Computed values

Formula & Symmetry & System & Theory & Result \\
\hline
Yb$_3$Zn$_{11}$ & Immm & - & r2SCAN meta-GGA & heat of formation -0.33 eV/atom \\
Ti$_4$ZnGeN$_2$ & P$\bar{6}$m2 & - & r2SCAN meta-GGA & unscreened Drude plasma energy 3.52 eV; minimum unscreened plasma energy over polarizations 1.74 eV; lowest volume plasmon energy E$_p$ 16.05 eV; plasmonic figure of merit −ε′/ε″ at 633 nm 0.05; absorptance averaged over the solar spectrum in the opaque limit 42 %; visible light transmittance of a 10 nm film 25 % \\
Na$_5$CoO$_2$S & P4/mmm & - & r2SCAN meta-GGA & absolute value of the nuclear quadrupole coupling constant of oxygen 0.438 MHz; highest O NQR frequency 0.131 MHz; electric field gradient (EFG) V$_{zz}$ at sulfur nuclei 0.115 ×10²¹ V/m²; quadrupole asymmetry parameter for sulfur 0.00; absolute value of the nuclear quadrupole coupling constant of sulfur 0.193 MHz; highest S NQR frequency 0.097 MHz \\
Sr$_3$Ge$_2$P$_4$ & P2$_1$/c & - & r²SCAN+rVV10 shifted to the HSE06 gap & n(0) 2.97; electronic contribution to the dielectric constant 8.82; n at 589 nm 3.78; double refraction at long wavelengths 0.152; birefringence (λ = 589 nm) 0.392; photon energy at which the direct absorption coefficient reaches 1 μm⁻¹ 1.93 eV \\
Ca5Ga2Al & I4/mcm & - & r2SCAN meta-GGA & heat of formation -0.37 eV/atom \\
hafnium dodecaboride (HfB$_{12}$) & Fm$\bar{3}$m & - & r2SCAN meta-GGA & elastic constant C$_{11}$ 444 GPa; elastic constant C$_{12}$ 141 GPa; elastic constant C$_{44}$ 266 GPa \\
In$_3$As$_2$Sb & P$\bar{3}$m1 & ε_[0001] = +2.4%, uniaxial & r²SCAN+D3(BJ) & computed band gap E$_g$ 0.00 eV \\
TaNbSe$_3$ & P2$_1$/m & - & r2SCAN meta-GGA & intraband plasma frequency 1.89 eV; v$_F$,rms 3.02 ×10⁵ m/s; product of resistivity and mean free path 45.1 ×10⁻¹⁶ Ω m²; minimum unscreened plasma frequency 1.39 eV; maximum plasma frequency 2.40 eV; ρ × λ (best axis) 31.3 ×10⁻¹⁶ Ω m² \\
Fe$_2$Ni & Cmcm & - & r2SCAN meta-GGA & atomic volume 11.6 Å3/atom \\
Ti$_2$NiPd & P4mm & - & HSE06 hybrid DFT & heat of formation -0.43 eV/atom \\
CaZr2Ru2 & I4/mmm & - & PET-OMat-S (machine-learned potential) & Voigt–Reuss–Hill shear modulus 28.76 GPa; isotropic Young's modulus in the Voigt–Reuss–Hill (VRH) scheme 78.59 GPa; elastic modulus C$_{11}$ 120.2 GPa; elastic modulus C$_{12}$ 91.44 GPa; elastic modulus C$_{13}$ 73.13 GPa; elastic modulus C$_{33}$ 167.2 GPa \\
MoPd$_2$Au & P4/mmm & - & PBEsol+SOC & intrinsic resistivity at 300 K 9.7 micro-ohm cm \\